Calculated properties

| formula | space group | functional | result |
|---|---|---|---|
| CoCuCr2O8 | C2/m | MACE-MPA-0 (machine-learned potential) | cell volume V (24 atoms) 305.8 Å³ |
| orthorhombic TlCuMn3S4 | Cmme, No. 67 | r²SCAN | unit cell volume (Z = 4) 841.7 Å³ |